DFT results

rVV10 run on CaSe2 (space group I4/mmm), +3% uniaxial strain along [001], other dimensions held (remark: without LO-TO splitting) finished: highest phonon wavenumber at q = 0 (without LO–TO splitting) = 234 cm-1